Simulation summary

We ran r²SCAN on InPd5LaP2 (P4/mmm) and found that its energy above hull (E_hull) is 20 meV atom⁻¹, its cohesion energy is 4.61 eV atom⁻¹, its DOS at the Fermi level is 0.44 per eV per atom, its bare linear specific-heat coefficient γb is 9.36 mJ/(mol K²) and its mass density is 9.29 g/cc.
We ran r2SCAN+rVV10 on HfU3Sb5 (P63/mcm) and found that its energy above hull (E_hull) is 0.0 meV atom⁻¹, its cohesion energy is 4.98 eV atom⁻¹, its DOS at the Fermi level is 0.59 per eV per atom, its bare linear specific-heat coefficient γb is 12.42 mJ/(mol K²), its mass density is 10.71 g/cc and its ΔHf (incl. SOC) is -0.683 eV atom⁻¹.
When AuVTi2 (P4/mmm) is calculated with r²SCAN, the energy above hull (E_hull) is 40 meV atom⁻¹, the cohesion energy is 4.64 eV atom⁻¹, the DOS at the Fermi level is 0.81 per eV per atom, the bare linear specific-heat coefficient γb is 7.68 mJ/(mol K²), the mass density is 8.83 g/cc and the ΔHf (incl. SOC) is -0.303 eV atom⁻¹.
When Co2MoTi3 (P4/mmm) is calculated with r²SCAN, the energy above hull (E_hull) is 37 meV atom⁻¹, the cohesion energy is 5.13 eV atom⁻¹, the DOS at the Fermi level is 0.70 per eV per atom, the bare linear specific-heat coefficient γb is 9.96 mJ/(mol K²) and the mass density is 7.00 g/cc.
We ran r²SCAN on Sn5GaNi3 (C2/m) and found that its energy above hull (E_hull) is 116 meV atom⁻¹, its cohesion energy is 3.75 eV atom⁻¹, its DOS at the Fermi level is 0.28 per eV per atom, its bare linear specific-heat coefficient γb is 6.03 mJ/(mol K²), its mass density is 7.38 g/cc and its ΔHf (incl. SOC) is -0.070 eV atom⁻¹.
When Ga16Rh3La4 (P4/mmm) is calculated with r²SCAN, the energy above hull (E_hull) is 30 meV atom⁻¹, the cohesion energy is 4.04 eV atom⁻¹, the DOS at the Fermi level is 0.18 per eV per atom, the bare linear specific-heat coefficient γb is 9.7 mJ/(mol K²) and the mass density is 7.33 g/cc.
We ran r²SCAN on UTeS (Pnma) and found that its energy above hull (E_hull) is 0.0 meV atom⁻¹, its cohesion energy is 5.03 eV atom⁻¹, its DOS at the Fermi level is 0.14 per eV per atom, its bare linear specific-heat coefficient γb is 0.99 mJ/(mol K²), its mass density is 8.81 g/cc and its ΔHf (incl. SOC) is -1.464 eV atom⁻¹.
We ran r²SCAN on Nb3WB4 (Pm) and found that its energy above hull (E_hull) is 0.0 meV atom⁻¹, its cohesion energy is 7.25 eV atom⁻¹, its DOS at the Fermi level is 0.27 per eV per atom, its bare linear specific-heat coefficient γb is 5.12 mJ/(mol K²), its mass density is 9.44 g/cc and its ΔHf (incl. SOC) is -0.740 eV atom⁻¹.
When Ir5Pu2B4 (Fmmm) is calculated with r²SCAN, the energy above hull (E_hull) is 0.0 meV atom⁻¹, the cohesion energy is 6.81 eV atom⁻¹, the DOS at the Fermi level is 0.42 per eV per atom, the bare linear specific-heat coefficient γb is 10.9 mJ/(mol K²), the mass density is 16.09 g/cc and the ΔHf (incl. SOC) is -0.717 eV atom⁻¹.
When AuMg2Ba8 (C2/m) is calculated with r²SCAN, the energy above hull (E_hull) is 37 meV atom⁻¹, the cohesion energy is 2.25 eV atom⁻¹, the DOS at the Fermi level is 0.81 per eV per atom, the bare linear specific-heat coefficient γb is 20.9 mJ/(mol K²), the mass density is 4.19 g/cc and the ΔHf (incl. SOC) is -0.149 eV atom⁻¹.
We ran r²SCAN on HfTi2Au6 (C2/m) and found that its energy above hull (E_hull) is 84 meV atom⁻¹, its cohesion energy is 4.47 eV atom⁻¹, its DOS at the Fermi level is 0.62 per eV per atom, its bare linear specific-heat coefficient γb is 13.14 mJ/(mol K²), its mass density is 15.26 g/cc and its ΔHf (incl. SOC) is -0.473 eV atom⁻¹.
When Pd5Fe3 (Cmmm) is calculated with r²SCAN, the energy above hull (E_hull) is 18 meV atom⁻¹, the cohesion energy is 4.45 eV atom⁻¹, the DOS at the Fermi level is 0.61 per eV per atom, the bare linear specific-heat coefficient γb is 11.52 mJ/(mol K²) and the mass density is 10.32 g/cc.